According to r²SCAN, Sc₆GeAs₂Te₃ (No. 12) has a Bader volume averaged over Sc sites of 11.8 Å3, a Bader volume averaged over Ge sites of 31.9 Å3, a Bader volume averaged over As sites of 31.4 Å3 and a Bader volume averaged over Te sites of 37.0 Å3.

At the r²SCAN level, Ba₄YCu₃O₉ (No. 223) shows a Bader volume averaged over Ba sites of 23.2 Å3, a Bader volume averaged over Y sites of 11.4 Å3, a Bader volume averaged over Cu sites of 12.9 Å3 and a Bader volume averaged over O sites of 13.3 Å3.

According to r²SCAN, YCrOTe2 (C2/m) has a Bader volume averaged over Y sites of 14.5 Å3, a Bader volume averaged over Cr sites of 11.6 Å3, a Bader volume averaged over O sites of 13.2 Å3 and a Bader volume averaged over Te sites of 34.4 Å3.

At the r²SCAN level, Pd₆Zn₅Al (No. 71) shows a Bader volume averaged over Pd sites of 17.4 Å3, a Bader volume averaged over Zn sites of 11.3 Å3 and a Bader volume averaged over Al sites of 6.4 Å3.

According to r²SCAN, CoRuRh₆ (No. 123) has a Bader volume averaged over Co sites of 10.3 Å3, a Bader volume averaged over Ru sites of 13.3 Å3 and a Bader volume averaged over Rh sites of 14.0 Å3.

According to r2SCAN+rVV10, C12H8Cl2N4Ni (P21/c) has a Bader volume averaged over Ni sites of 9.8 Å3, a Bader volume averaged over C sites of 10.1 Å3, a Bader volume averaged over N sites of 17.9 Å3, a Bader volume averaged over H sites of 5.7 Å3 and a Bader volume averaged over Cl sites of 26.6 Å3.

At the r²SCAN level, CuIn8 (I4/mmm) shows a Bader volume averaged over Cu sites of 18.5 Å3 and a Bader volume averaged over In sites of 24.8 Å3.

At the r2SCAN+rVV10 level, Cs₂PbNb₆Br₁₈ (No. 148) shows a Bader volume averaged over Cs sites of 36.5 Å3, a Bader volume averaged over Pb sites of 25.1 Å3, a Bader volume averaged over Nb sites of 14.8 Å3 and a Bader volume averaged over Br sites of 32.8 Å3.

At the r²SCAN level, Sc₃Ga₂Al₄ (No. 12) shows a Bader volume averaged over Sc sites of 12.2 Å3, a Bader volume averaged over Ga sites of 26.8 Å3 and a Bader volume averaged over Al sites of 17.8 Å3.

At the r2SCAN+rVV10 level, Ra2IBrF2 (P4mm) shows a Bader volume averaged over Ra sites of 28.8 Å3, a Bader volume averaged over I sites of 47.0 Å3, a Bader volume averaged over Br sites of 39.5 Å3 and a Bader volume averaged over F sites of 14.9 Å3.

According to r²SCAN, Sc₅In (No. 38) has a Bader volume averaged over Sc sites of 20.1 Å3 and a Bader volume averaged over In sites of 38.2 Å3.

According to r2SCAN+rVV10, Sr2RhGe (R3m) has a Bader volume averaged over Sr sites of 36.6 Å3, a Bader volume averaged over Rh sites of 30.6 Å3 and a Bader volume averaged over Ge sites of 26.0 Å3.

According to r²SCAN, Zr₂Ti (No. 62) has a Bader volume averaged over Zr sites of 21.6 Å3 and a Bader volume averaged over Ti sites of 21.2 Å3.

At the r2SCAN+rVV10 level, Na₂Ag₂UTe₄ (No. 12) shows a Bader volume averaged over Na sites of 10.6 Å3, a Bader volume averaged over Ag sites of 21.6 Å3, a Bader volume averaged over U sites of 22.4 Å3 and a Bader volume averaged over Te sites of 42.4 Å3.

According to r²SCAN, La₄Pd₁₂Ge (No. 229) has a Bader volume averaged over La sites of 19.1 Å3, a Bader volume averaged over Pd sites of 18.9 Å3 and a Bader volume averaged over Ge sites of 15.0 Å3.

According to r2SCAN+rVV10, Cs₂RbBi₂ (No. 15) has a Bader volume averaged over Cs sites of 42.9 Å3, a Bader volume averaged over Rb sites of 33.9 Å3 and a Bader volume averaged over Bi sites of 61.3 Å3.

At the r2SCAN+U level, Mn₄OF₆ (No. 186) shows a Bader volume averaged over Mn sites of 10.2 Å3, a Bader volume averaged over O sites of 11.2 Å3 and a Bader volume averaged over F sites of 12.7 Å3.

At the r²SCAN level, Cu₁₃Ge₂ (No. 2) shows a Bader volume averaged over Cu sites of 11.6 Å3 and a Bader volume averaged over Ge sites of 14.5 Å3.

According to r²SCAN, Na2Hg(CO3)2 (R-3) has a Bader volume averaged over Na sites of 8.2 Å3, a Bader volume averaged over Hg sites of 18.5 Å3, a Bader volume averaged over C sites of 3.2 Å3 and a Bader volume averaged over O sites of 14.8 Å3.

According to r²SCAN, Ni₂Cu₅Zn₅ (No. 12) has a Bader volume averaged over Ni sites of 11.9 Å3, a Bader volume averaged over Cu sites of 12.2 Å3 and a Bader volume averaged over Zn sites of 11.9 Å3.

At the r²SCAN level, Pd₇Te (No. 225) shows a Bader volume averaged over Pd sites of 15.4 Å3 and a Bader volume averaged over Te sites of 17.9 Å3.

According to r²SCAN, Ru₂PtGa₃ (No. 65) has a Bader volume averaged over Ru sites of 16.3 Å3, a Bader volume averaged over Pt sites of 18.3 Å3 and a Bader volume averaged over Ga sites of 10.6 Å3.

According to r2SCAN+rVV10, Pd₄SnTe₅ (No. 12) has a Bader volume averaged over Pd sites of 18.8 Å3, a Bader volume averaged over Sn sites of 18.6 Å3 and a Bader volume averaged over Te sites of 31.1 Å3.

At the r2SCAN+rVV10 level, Tl3MnAl2Te6 (C2/m) shows a Bader volume averaged over Tl sites of 30.1 Å3, a Bader volume averaged over Mn sites of 13.8 Å3, a Bader volume averaged over Al sites of 8.0 Å3 and a Bader volume averaged over Te sites of 37.5 Å3.